| crystal | symmetry | functional | volume per atom [A^3/atom] |
|---|---|---|---|
| BiGeI | R$\bar{3}$m | rev-vdW-DF2 | 35.8 |